{"compound": "C20H18N8NiS4", "space_group": "P-1", "method": "r2SCAN+rVV10", "energy above the ground-state hull [meV atom⁻¹]": 283, "cohesion energy [eV atom⁻¹]": 4.87, "crystal density [g/cc]": 1.63}
{"compound": "RbLiSrCl4", "space_group": "P21/m", "method": "r2SCAN+rVV10", "energy above the ground-state hull [meV atom⁻¹]": 38, "cohesion energy [eV atom⁻¹]": 3.87, "crystal density [g/cc]": 2.82}
{"compound": "NaFeNbSe3", "space_group": "P21/m", "method": "r2SCAN", "energy above the ground-state hull [meV atom⁻¹]": 21, "cohesion energy [eV atom⁻¹]": 4.23, "crystal density [g/cc]": 5.38}
{"compound": "N3S4O2F", "space_group": "P21/c", "method": "r2SCAN+rVV10", "energy above the ground-state hull [meV atom⁻¹]": 308, "cohesion energy [eV atom⁻¹]": 3.61, "crystal density [g/cc]": 2.35}
{"compound": "KTl₂Co₂F₇", "space_group": "#5", "method": "r2SCAN+U", "energy above the ground-state hull [meV atom⁻¹]": 0.0, "crystal density [g/cc]": 6.31, "formation energy with SOC [eV atom⁻¹]": -2.328}
{"compound": "LaAgCdF₆", "space_group": "#102", "method": "r2SCAN", "energy above the ground-state hull [meV atom⁻¹]": 136, "cohesion energy [eV atom⁻¹]": 4.42, "crystal density [g/cc]": 4.96}
{"compound": "Ti(SeO₃)₂", "space_group": "#14", "method": "r2SCAN", "energy above the ground-state hull [meV atom⁻¹]": 0.0, "cohesion energy [eV atom⁻¹]": 4.61, "crystal density [g/cc]": 3.94}
{"compound": "Na₃Sr₂EuSb₂As", "space_group": "#38", "method": "r2SCAN+rVV10", "energy above the ground-state hull [meV atom⁻¹]": 23, "cohesion energy [eV atom⁻¹]": 3.06, "crystal density [g/cc]": 4.46, "formation energy with SOC [eV atom⁻¹]": -1.020}
{"compound": "Na₃Ba₂SrAs₂P", "space_group": "#38", "method": "r2SCAN+rVV10", "energy above the ground-state hull [meV atom⁻¹]": 9, "cohesion energy [eV atom⁻¹]": 3.21, "crystal density [g/cc]": 4.00}
{"compound": "C₂₀H₁₆Cl₂N₄O₈Pt", "space_group": "#2", "method": "r2SCAN+rVV10", "energy above the ground-state hull [meV atom⁻¹]": 545, "cohesion energy [eV atom⁻¹]": 4.81, "crystal density [g/cc]": 2.31, "formation energy with SOC [eV atom⁻¹]": -0.054}
{"compound": "Cs₂NpBr₆", "space_group": "#225", "method": "r2SCAN+rVV10", "energy above the ground-state hull [meV atom⁻¹]": 0.0, "cohesion energy [eV atom⁻¹]": 3.65, "crystal density [g/cc]": 4.94}
{"compound": "RbAgUSe₃", "space_group": "#63", "method": "r2SCAN+rVV10", "energy above the ground-state hull [meV atom⁻¹]": 0.0, "cohesion energy [eV atom⁻¹]": 4.30, "crystal density [g/cc]": 6.51, "formation energy with SOC [eV atom⁻¹]": -1.284}